Q: What does RPA, on RPBE's structures give for the V3Ti2C4(3 1 -2) surface (C2/m, no. 12) (sites: 1)?
A: The RPA adsorption energy of H is -0.89 eV.